{"compound": "AlLu", "space_group": "Pbcm", "method": "DFT (r2SCAN)", "conventional cell volume (Z = 8) [Å³]": 349.3}
{"compound": "GaNTi₆", "space_group": "R3̄", "method": "DFT (r2SCAN)", "unit cell volume (hexagonal axes, Z = 3) [Å³]": 365.6}
{"compound": "BCCr", "space_group": "P6̄m2", "method": "PET-OMat-S (machine-learned potential)", "unit cell volume (3 atoms) [Å³]": 23.50}
{"compound": "Ba4CuAgO8", "space_group": "Cmmm", "method": "DFT (r2SCAN)", "unit cell volume (28 atoms) [Å³]": 433.1, "volume per atom [Å³]": 15.47}
{"compound": "Cd4SSe2Te", "space_group": "R3m", "method": "Stillinger-Weber (force field)", "cell volume V (hexagonal axes) [Å³]": 681.3, "number of formula units Z": 3}
{"compound": "AlAsBiIn", "space_group": "R3m", "method": "DFT (PBE)", "unit-cell volume (hexagonal axes) [Å³]": 375.9, "number of atoms in the cell": 12}
{"compound": "wurtzite silicon carbide", "method": "revPBE", "volume of the unit cell [Å³]": 42.75, "number of formula units Z": 2}
{"compound": "Ir₃U", "space_group": "Pm3̄m", "method": "DFT (PBEsol)", "cell volume V [Å³]": 64.05, "number of atoms in the cell": 4, "volume per atom [Å³]": 16.01}
{"compound": "AgPtRuTi", "space_group": "Pmmm", "method": "AM05", "volume of the conventional unit cell (Z = 1) [Å³]": 58.70, "volume per atom [Å³]": 14.67}
{"compound": "cubic cesium lead chloride", "method": "DFT-LDA", "unit cell volume (5 atoms) [Å³]": 167.1}
{"compound": "CuGaHg₂S₄", "space_group": "I4̄", "method": "DFT (r2SCAN)", "unit cell volume [Å³]": 351.7, "number of atoms in the cell": 16, "volume per atom [Å³]": 21.98}
{"compound": "Al₆Hf₅NbPd₄", "space_group": "Amm2", "method": "PET-OMAD-S (machine-learned potential)", "unit cell volume (32 atoms) [Å³]": 565.8, "volume per atom [Å³]": 17.68}
{"compound": "CoNiO₆Sr₂", "space_group": "P4/mmm", "method": "DFT (PBEsol)", "volume of the unit cell (10 atoms) [Å³]": 108.1}
{"compound": "C20H16Cl4Cu4As4", "space_group": "P-1", "method": "HSE06+D3(BJ)", "unit cell volume (48 atoms) [Å³]": 604.8, "volume per atom [Å³]": 12.60}
{"compound": "α-nickel(II) sulfide", "space_group": "P6₃/mmc", "method": "PET-MAD-S 1.6 (machine-learned potential)", "conventional cell volume (4 atoms) [Å³]": 52.61}
{"compound": "ordered Si₀.₅Ge₀.₅", "space_group": "P6₃/mmc", "method": "optB86b-vdW", "unit cell volume (4 atoms) [Å³]": 72.57}
{"compound": "Ba₁₂O₂₀Ti", "space_group": "P4/nmm", "method": "DFT (r2SCAN)", "cell volume (66 atoms) [Å³]": 1163}
{"compound": "mercury indium sulfide", "space_group": "Fd3̄m", "method": "DFT (PBE)", "unit cell volume (Z = 8) [Å³]": 1352}
{"compound": "CSc₂SnZn", "space_group": "P4/mmm", "method": "BEEF-vdW", "unit cell volume [Å³]": 87.64, "number of atoms in the cell": 5}
{"compound": "BaGe₂Pd", "space_group": "Cmcm", "method": "DFT (r2SCAN)", "volume of the unit cell [Å³]": 377.0, "number of atoms in the cell": 16}
{"compound": "F₁₄Hg₇OSb₂", "space_group": "P1", "method": "DFT (r2SCAN)", "volume of the unit cell [Å³]": 472.6, "number of formula units Z": 1}
{"compound": "Al₄MgO₈Zn", "space_group": "F4̄3m", "method": "DFT (PBEsol)", "cell volume V [Å³]": 531.7, "number of formula units Z": 4}
{"compound": "MgSe₂Sr", "space_group": "R3̄m", "method": "vdW-DF3-opt1", "volume of the unit cell (hexagonal axes) [Å³]": 297.8, "number of atoms in the cell": 12, "volume per atom [Å³]": 24.82}
{"compound": "AgPd₂Sc₃", "space_group": "P4/mmm", "method": "SG4", "unit-cell volume [Å³]": 109.0, "number of atoms in the cell": 6}
{"compound": "silver metavanadate", "space_group": "Cmcm", "method": "DFT (r2SCAN)", "volume of the unit cell [Å³]": 332.0, "number of formula units Z": 4}
{"compound": "CMoW", "space_group": "Pca2₁", "method": "DFT (PBEsol)", "unit cell volume [Å³]": 146.8, "number of formula units Z": 4, "volume per atom [Å³]": 12.23}
{"compound": "AuCaGaZn₂", "space_group": "I4mm", "method": "PET-OMat-S (machine-learned potential)", "unit cell volume (Z = 2) [Å³]": 202.1}
{"compound": "CaLi₂Mg₂N₆Si₂Sr", "space_group": "C2", "method": "DFT (r2SCAN)", "cell volume (28 atoms) [Å³]": 335.1, "volume per atom [Å³]": 11.97}
{"compound": "AsGa₆P₅", "space_group": "C222", "method": "PET-MAD-S 1.6 (machine-learned potential)", "conventional cell volume (24 atoms) [Å³]": 495.3, "volume per atom [Å³]": 20.64}
{"compound": "NbNi₂Zn", "space_group": "Fm3̄m", "method": "DFT (r2SCAN)", "unit-cell volume (16 atoms) [Å³]": 206.6}
{"compound": "AlCa₂NiO₅", "space_group": "Ima2", "method": "PBE+U", "cell volume (Z = 4) [Å³]": 430.6}
{"compound": "ScPtCuIn", "space_group": "F-43m", "method": "optB88-vdW", "cell volume V (16 atoms) [Å³]": 279.6}